First-principles data

MoO2(010) (P21/c) on top of MoTe2(0001) (P63/mmc) was studied in r2SCAN+rVV10 with HSE06 band edges (remark: this method failed a lab check: a barrier's change between two metals on one substrate), where its electron injection barrier equals 0.988 eV and its hole injection barrier equals 0.220 eV. Within r2SCAN+rVV10 with HSE06 band edges, AuSn(0001) (P63/mmc) on top of CaHCl(001) (P4/nmm) (remark: this method failed a lab check: a barrier's change between two metals on one substrate) is found to have an electron injection barrier of 2.13 eV and a hole injection barrier of 2.79 eV. Within r2SCAN+rVV10 with HSE06 band edges, the Ru(10-10)–single-layer InSe interface (remark: the sheet didn't stay whole; this method failed a lab check: a barrier's change between two contacts, against spectra) is found to have an electron injection barrier of 1.07 eV and a hole injection barrier of 1.35 eV. Within r2SCAN with HSE06 band edges, PtSi on Si(111), with segregated Al (remark: this method failed its lab check) is found to have an electron injection barrier of 0.65 eV and a hole injection barrier of 0.47 eV.